Calculations on interstitial O in Sn2O(SO4) [P-421c] with DFT-HSE06 yield a transition level above valence band (0/-2) of 2.38 eV and a transition level below conduction band (0/-2) of 2.22 eV. Calculations on Vac_O in alpha-aluminum oxide with DFT-r2SCAN yield a transition level above valence band (+2/+1) of 2.60 eV, a transition level above valence band (+1/0) of 3.31 eV and a transition level above valence band (0/-2) of 7.15 eV. With r²SCAN+rVV10 with HSE06 band edges, we obtain for Vac_Zn in triclinic In2ZnTe3Se [P1] (remark: further charges may be stable) a transition level above valence band (-1/-2) of 0.84 eV and a transition level below conduction band (-1/-2) of 0.80 eV. Calculations on the (W_Hf–Vac_O) defect complex in ordered Hf0.5Zr0.5O2 [Pc] (alloy with ordered site occupancy) with DFT-HSE06 (remark: some electrons of W_Hf–v_O(-3) may be the host's own; some electrons of W_Hf–v_O(-4) may be the host's own) yield a transition level above valence band (-3/-4) of 5.15 eV and a transition level below conduction band (-3/-4) of 0.43 eV. With DFT-HSE06, we obtain for C_i in glassy Y2O3 (mean of the individual site values) (remark: this method failed its lab check; a learned potential made the glass) a transition level above valence band (+4/+3) of 3.45 eV, a transition level below conduction band (+4/+3) of 1.70 eV, a transition level above valence band (+3/+2) of 1.88 eV, a transition level below conduction band (+3/+2) of 3.28 eV, a transition level above valence band (+2/+1) of 3.75 eV and a transition level below conduction band (+2/+1) of 1.40 eV. With r²SCAN+rVV10 with HSE06 band edges, we obtain for Vac_S in beta-germanium(IV) sulfide [P2_1/c] (Wyckoff position 4e at (0.33, 0.03, 0.8)) a transition level above valence band (+2/0) of 0.62 eV, a transition level below conduction band (+2/0) of 2.85 eV, a transition level above valence band (0/-1) of 2.65 eV, a transition level below conduction band (0/-1) of 0.82 eV, a transition level above valence band (-1/-2) of 2.91 eV and a transition level below conduction band (-1/-2) of 0.56 eV. Calculations on Au_Ga in beta-gallium(III) oxide [C2/m] (site multiplicity 4, Wyckoff letter i, coordinates 0.34, 0, 0.19) with DFT-HSE06 yield a transition level above valence band (-1/-2) of 3.62 eV and a transition level below conduction band (-1/-2) of 0.59 eV. Calculations on the (B_Si–C_N) defect complex in β-silicon nitride [P6_3/m] with PBE0 yield a transition level above valence band (+2/+1) of 0.52 eV, a transition level above valence band (+1/0) of 1.55 eV, a transition level above valence band (0/-1) of 2.05 eV and a transition level above valence band (-1/-2) of 3.51 eV. Calculations on interstitial Bi in Bi10Mo3O24 [C2] with DD-RSH-CAM (remark: further charges may be stable) yield a transition level above valence band (-1/-2) of 3.57 eV, a transition level below conduction band (-1/-2) of 1.01 eV, a transition level above valence band (-2/-3) of 3.67 eV and a transition level below conduction band (-2/-3) of 0.91 eV. Calculations on Y_Sr in α-strontium cyanamide with DD-RSH-CAM (remark: further charges may be stable) yield a transition level above valence band (+1/-1) of 5.50 eV and a transition level below conduction band (+1/-1) of 0.90 eV. With DFT-HSE06, we obtain for Mg_Dy in double perovskite NbDySr2O6 (remark: 4f levels left out) a transition level above valence band (+2/+1) of 0.80 eV, a transition level below conduction band (+2/+1) of 4.07 eV, a transition level above valence band (+1/-1) of 1.18 eV and a transition level below conduction band (+1/-1) of 3.70 eV. Calculations on H_i in wurtzite-derived zinc silicon nitride with DFT-HSE06 yield a transition level above valence band (+1/-1) of 3.49 eV and a transition level below conduction band (+1/-1) of 1.34 eV.